{"compound": "NaMgUBr6", "space_group": "P-31c", "method": "r2SCAN+U", "cell volume (18 atoms) [Å³]": 578.3}
{"compound": "Ni₄PbSc", "space_group": "Cmmm", "method": "GGA-PBEsol", "volume of the conventional unit cell [Å³]": 174.9, "number of atoms in the cell": 12}
{"compound": "Ac₄N₂Te₃", "space_group": "C2/m", "method": "HSE", "volume of the conventional unit cell (Z = 2) [Å³]": 576.3}
{"compound": "FePb₂", "space_group": "I4/mcm", "method": "SevenNet-l3i5 (machine-learned potential)", "volume of the conventional unit cell (Z = 4) [Å³]": 267.8}
{"compound": "Al₂B₂N₃P", "space_group": "P-6m2", "method": "rev-vdW-DF2", "volume of the unit cell (Z = 1) [Å³]": 122.1}
{"compound": "Ge₂Sc", "space_group": "C2/m", "method": "LDA", "unit cell volume [Å³]": 226.0, "number of atoms in the cell": 12}
{"compound": "AsPd₃", "space_group": "I-4", "method": "GGA-PBE", "unit cell volume (32 atoms) [Å³]": 501.4}
{"compound": "Al₂GaN₃", "space_group": "Cm", "method": "MACE-MPA-0 (machine-learned potential)", "volume of the unit cell (Z = 4) [Å³]": 264.4}